DFT results

Task: estimate the G0W0 from HSE06 result for In3As5O12 (space group I-43m) (start: HSE06).
Answer: minimum direct energy gap Eg from HSE06-based G₀W₀ 4.77 eV and G0W0 offset of the lowest direct gap above the band gap (HSE06 starting point) 0.00 eV